Calculated properties

2H-WTe2 (space group P63/mmc), holes by PBEsol on HSE06 bands with spin–orbit coupling → carrier drift mobility in the a direction at 300 K 920 cm2/V·s, c-axis drift mobility (300 K) 180 cm2/V·s